{"formula": "Na8Ir(HF2)F10", "sg": "C2/m, monoclinic", "xc": "r2SCAN", "frequency of the highest optical mode at q = 0 neglecting LO–TO splitting [1/cm]": 1329, "frequency ω of the phonon with the highest infrared intensity [1/cm]": 1024, "ratio of strongest-line to total infrared intensity (I_max/I_tot) [%]": 56, "IR intensity of the strongest mode [km/mol per formula unit]": 5773, "total IR intensity per unit volume [km/mol per Å³]": 36.38}
{"formula": "ReBe2", "sg": "P63/mmc", "xc": "r2SCAN", "frequency of the highest optical mode at q = 0 neglecting LO–TO splitting [1/cm]": 753, "minimum optical vibrational frequency [1/cm]": 134, "root-mean-square vibrational frequency [1/cm]": 464}
{"formula": "KBa2NPo", "sg": "Pmc21, orthorhombic", "xc": "r2SCAN+rVV10", "frequency of the highest optical mode at q = 0 neglecting LO–TO splitting [1/cm]": 455}
{"formula": "Ba3InS4Cl", "sg": "I4/mcm, tetragonal", "xc": "r2SCAN+rVV10", "frequency of the highest optical mode at q = 0 neglecting LO–TO splitting [1/cm]": 358, "wavenumber of the most intense Raman band in the 120–400 cm⁻¹ region [1/cm]": 358, "absolute Raman efficiency of the dominant line in the 120–400 cm⁻¹ window [10⁻⁹ per cm and steradian]": 300.5, "differential Raman cross-section per unit volume summed over all non-LO lines between 120 and 400 cm⁻¹ [10⁻⁹ per cm and steradian]": 621.0, "peak area of the strongest Raman mode in the 120–400 cm⁻¹ region normalized to the area of the entire spectrum [%]": 36}